BLYP predicts that the (100) YCuBi2 surface [P4/nmm, tetragonal] (4.5 Å slab) (remark: doubtful: it includes the strain energy of another functional's geometry) has a surface energy γ of 0.2 J/m2.
r²SCAN+rVV10 gives R-3c AlF3 (11-20) with a Fm-3m HoAs (100) overlayer (remark: this method failed a lab check: work of separation) a separation work of 0.916 J/m2.
r²SCAN+SOC gives silicon monotelluride [Cmc21, orthorhombic] (remark: The undoped crystal's own electrons and holes change the coefficient by 10 μV/K or more up to 10¹⁸ per cm³ at 600 K and up to 10¹⁹ at 900 K, and the second set's often at heavier doping and lower temperature too. Those values, of which some even have their sign reversed, hang on the gap, and on giving electrons and holes the same relaxation time. r2SCAN usually makes a gap too narrow. HSE06 gives these bands a gap of 0.91 eV) an intrinsic a-axis thermopower at 300 K of -782 μV K⁻¹, an intrinsic a-axis thermopower at 600 K of -406 μV K⁻¹, an intrinsic a-axis thermopower at 900 K of -282 μV K⁻¹, a thermopower S (undoped, b direction, 300 K) of -486 μV K⁻¹, a thermopower S (undoped, b direction, 600 K) of -246 μV K⁻¹ and a thermopower S (undoped, b direction, 900 K) of -152 μV K⁻¹.
HSE06 hybrid DFT gives C24H22CuN4O4 [P-1, triclinic] a magnitude of the largest Cu magnetic moment within atomic spheres of 0.74 μ_B.
r2SCAN meta-GGA predicts that BaSr2Nb6F20 [Cc, monoclinic] has a bulk modulus B of 37 GPa.
r2SCAN meta-GGA gives TiFeCuGa [F-43m, cubic] a ΔH_f of -0.2 eV per atom.
MS-PBEl predicts that Ag2Ga2TeS3 [C2, monoclinic] has an electron effective mass of 0.14 m_0.
r2SCAN meta-GGA gives Zn2P4O12·8H2O [P-1, triclinic] a stiffness matrix element C11 of 74.6 GPa, a stiffness matrix element C12 of 27.7 GPa, a stiffness matrix element C13 of 20.9 GPa, a stiffness matrix element C22 of 59.1 GPa, a stiffness matrix element C23 of 33.3 GPa and a stiffness matrix element C33 of 55.2 GPa.
r²SCAN shifted to the HSE06 gap+SOC predicts that RbLiPb2Cl6 [R3, rhombohedral] has a zero-frequency electronic refractive index of 1.93, a high-frequency relative permittivity of 3.74, a refractive index at 589 nm of 2.02, a long-wavelength Δn of 0.011, a Δn at 589 nm of 0.010 and a V_d of 13.
r2SCAN meta-GGA predicts that ScTaPt2Sn2 [Pmn21, orthorhombic] has a cell volume per atom of 21 Å³ per atom.
r2SCAN meta-GGA predicts that tin monophosphide [P4/mmm, tetragonal] has a real part ε_1 of the complex permittivity for 633 nm light of 7.6 and an imaginary part of the dielectric constant at a wavelength of 633 nm of 44.
r2SCAN meta-GGA gives NaLiCuOF2 [P1, triclinic] a computed minimum direct energy gap of 0.56 eV.
r²SCAN+rVV10 gives Sc2CF2 [R-3m, rhombohedral] (at T = 300 K) a median heat-carrier speed in the most thermally conductive direction of 3.9 km s⁻¹ and a median lifetime of the phonons responsible for heat conduction along the easiest heat-flow direction of 7.5 ps.
r²SCAN+rVV10 gives P-3m1 CaMg2As2 (0001) with a Fm-3m Cu (111) overlayer a minimum distance across the interface d_min of 2.45 Å and a dipole-induced potential shift at the interface of 1.85 eV.
r2SCAN meta-GGA gives the (010) HfW3C4 surface [C2/m, monoclinic] (4.7 Å slab) a surface energy γ of 3.0 J/m2.
HSE06 hybrid DFT predicts that Nb8Cr [I4/mmm] has a ΔH_f of 0.1 eV per atom.